First-principles data

Task: estimate the r2SCAN result for SrZrV2O8 (space group I-4).
Answer: magnetic moment 0.00 μB per formula unit